DFT results

Within HSE06, LiTaO2 (P63/mmc) is found to have a calculated min. direct gap of 2.726 eV and a hole effective mass (harmonic mean over directions) of 0.625 m₀.
NpThS2 (R-3m) was studied in r²SCAN, where its Np-site μ_spin magnitude (incl. SOC) equals 3.43 μ_B and its total spin moment M_spin with spin–orbit coupling (SOC) equals 3.81 μB per formula unit.
Ag2TlAsO4 (I-42m) was studied in r²SCAN shifted to the HSE06 gap, where its direct absorption onset at α = 1 μm⁻¹ equals 3.29 eV, its calculated optical absorption onset relative to Eg equals 0.25 eV, its direct absorption onset at α = 10 μm⁻¹ equals 4.14 eV, its optical absorption coefficient for vertical transitions at a wavelength of 589 nm equals 0.00 per μm and its ideal solar conversion efficiency of a 0.5 micron thick PV cell without phonon-assisted absorption equals 2.0 %.
Mg4P6N12Te (I-43m) was studied in derived from first-order quasi-harmonic phonons in HSE06 (with r²SCAN's k-mesh correction), where its thermoelastic relaxation strength at 300 K (HSE06) equals 1.27 parts per thousand.
Within r²SCAN, a (100)-oriented FeRu2Si surface (Fm-3m) (2 Ru termination above FeSi and, on the other side, FeSi termination above 2 Ru) is found to have a surface energy averaged over both terminations of 3.01 J/m² and an average isotropic surface stress (positive = tensile) of 2.7 N/m.
the BaAgSb(10-12)/Ca2SiO4(110) interface was studied in r²SCAN+rVV10, where its ideal work of separation (W_sep) equals 0.727 J/m², its shortest nearest-neighbour distance across the interface equals 2.54 angstrom and its dipole potential step across the interface equals 2.41 eV.
HfNa2TeO6 (R-3) was studied in r²SCAN, where its principal EFG component Vzz at the Na site equals 1.03 ×10²¹ V/m², its η of the EFG at Na equals 0.00, its unsigned quadrupole coupling constant (QCC) of Na equals 2.59 MHz, its highest NQR transition frequency for Na equals 1.30 MHz, its principal EFG component Vzz at the Hf site equals 2.26 ×10²¹ V/m² and its η of the EFG at Hf equals 0.00.
Within r²SCAN+rVV10, the (110) surface of La3Au2As4 (C2/m) (7.9 Å film) is found to have a workfunction of 3.95 eV.